## Sc3AgAl3Ge2 (P-62m)
PET-OMat-S (machine-learned potential) results
volume of the conventional unit cell (Z = 1): 164.4 Å³

## La2NiZn3 (Pmm2)
MACE-MPA-0 (machine-learned potential) results
cell volume (6 atoms): 134.0 Å³
volume per atom: 22.33 Å³

## CoV2F9 (C2)
r2SCAN+U results
unit cell volume: 344.6 Å³
number of atoms in the cell: 24

## PdCuAuAl (F-43m)
DFT-r2SCAN results
volume of the conventional unit cell: 229.0 Å³
number of formula units Z: 4

## NaLiBeGeSe4 (I-4)
DFT-PBEsol results
volume of the unit cell: 363.4 Å³
number of atoms in the cell: 16

## Ni3O2(PO4) (P-3m1)
DFT-PBE results
unit-cell volume: 195.2 Å³
number of atoms in the cell: 20

## Cr2VO6 (Pna21)
r2SCAN+U results
cell volume V: 349.2 Å³
number of formula units Z: 4

## NaGaSe2 (I-42d)
DFT-r2SCAN results
unit cell volume (Z = 4): 422.6 Å³
volume per atom: 26.41 Å³

## LaNbO4 (P2/c)
MACE-MPA-0 (machine-learned potential) results
unit cell volume (12 atoms): 169.6 Å³

## Bi3SbSeTe5 (Pm)
PET-MAD-S 1.6+D3(BJ) (machine-learned potential) results
unit cell volume: 333.9 Å³
number of formula units Z: 1

## MgCu4Zn (F-43m)
rVV10 results
volume of the unit cell: 339.7 Å³
number of formula units Z: 4

## Ca3Au2Mg2Sb4 (P-3m1)
DFT-r2SCAN results
conventional cell volume (Z = 1): 297.0 Å³